Computed values

Compound; Functional; Density [g/cm³]; Mean bond length [Å]; Formation energy [eV/atom]
In9Sb27Se54S10 glass (at.%); r2SCAN+rVV10; 5.048; 2.630; -0.252